Simulation summary

r2SCAN run on AgRhO3 [#148] finished: E_hull = 79 meV/atom, crystal binding energy relative to isolated atoms = 3.92 eV per atom, Fermi-level density of states = 0.57 per eV per atom, bare electronic specific heat coefficient γ = 6.75 mJ/(mol K²), ρ = 7.04 g/cm^3